We ran r²SCAN on RbRu₂O₆ (space group Fd3̄m) and found that its ΔHf is -1.20 eV per atom. We ran r²SCAN on TiSnS₂ (space group R3̄m) and found that its ΔHf is -1.12 eV per atom.